{"compound": "orthorhombic AlIr2Sc2", "space_group": "Immm", "method": "PET-OMat-S (machine-learned potential)", "heat of formation [eV atom⁻¹]": -1.0}
{"compound": "Nb3S2", "space_group": "I4/mmm", "method": "r2SCAN+rVV10", "heat of formation [eV atom⁻¹]": -0.9}
{"compound": "CuInTe2", "space_group": "I-42d", "expt.": "formation enthalpy -107.1 kJ/mol", "method": "PBEsol", "heat of formation [eV atom⁻¹]": -0.2}
{"compound": "trigonal CHf3N2Ti3", "space_group": "P31m", "method": "PET-OMat-S (machine-learned potential)", "heat of formation [eV atom⁻¹]": -1.1}
{"compound": "PtTl2", "space_group": "Fm-3m", "method": "r2SCAN", "heat of formation [eV atom⁻¹]": -0.1}
{"compound": "tetragonal Cr2NbTa3", "space_group": "P4/mmm", "method": "r2SCAN+rVV10", "heat of formation [eV atom⁻¹]": 0.1}
{"compound": "tetragonal SeTa2", "space_group": "P4/nmm", "method": "vdW-DF-cx", "heat of formation [eV atom⁻¹]": -0.5}
{"compound": "CaIrO3-type GeO3Zn", "method": "RPA@r2SCAN", "heat of formation [eV atom⁻¹]": -1.7}
{"compound": "C16H14CdN2O6", "space_group": "C2/c", "method": "r2SCAN+rVV10", "heat of formation [eV atom⁻¹]": -0.4}
{"compound": "NaAg2BiBrCl5", "space_group": "P1", "method": "PET-OMat-S (machine-learned potential)", "heat of formation [eV atom⁻¹]": -1.1}
{"compound": "Ti2ZrAl5", "space_group": "I4/mmm", "method": "SCAN+rVV10", "remark": "doubtful: it includes the strain energy of another functional's geometry", "heat of formation [eV atom⁻¹]": -0.5}
{"compound": "orthorhombic GeRh8Sb2", "space_group": "Immm", "method": "r2SCAN", "heat of formation [eV atom⁻¹]": -0.3}
{"compound": "monoclinic Cs2IrK2O6", "space_group": "C2/m", "method": "r2SCAN", "heat of formation [eV atom⁻¹]": -1.2}
{"compound": "TlCa2ScBr8", "space_group": "P2/m", "method": "r2SCAN+rVV10", "heat of formation [eV atom⁻¹]": -1.9}
{"compound": "orthorhombic Cu5Mo", "space_group": "Cmmm", "method": "AM05", "remark": "doubtful: it includes the strain energy of another functional's geometry", "heat of formation [eV atom⁻¹]": 0.3}
{"compound": "cubic F6LiRb2Sc", "space_group": "Fm-3m", "method": "r2SCAN", "heat of formation [eV atom⁻¹]": -3.6}